DFT results

ZrSiSe (space group P4/nmm), spin-orbit: if heavy / phonons alone in r2SCAN, at 300 K / ρ_ph(300 K) from r2SCAN with any SOC correction: 19.85 μΩ-cm / r2SCAN electron mean free path at 300 K, including any spin-orbit correction: 37.6 nm
PPb2Pd3 (space group P4132), spin-orbit: if heavy / the Boltzmann equation for a metal (on r2SCAN's electron-phonon coupling, with PBEsol's spin-orbit correction) / ρ_ph(300 K) from r2SCAN with any SOC correction: 148.49 μΩ-cm / lowest principal value of ρ_e-ph at 300 K from r2SCAN with any correction for spin-orbit interaction: 148.49 μΩ-cm / resistivity anisotropy ρ_max/ρ_min (r2SCAN, with any spin-orbit correction): 1.00 / r2SCAN electron mean free path at 300 K, including any spin-orbit correction: 2.5 nm / r2SCAN Drude scattering time τ of electrons at 300 K, including any SOC correction: 6.8 fs / r2SCAN square-wire resistivity ρ (w = 8 nm, T = 300 K, any SOC correction included): 185.6 μΩ-cm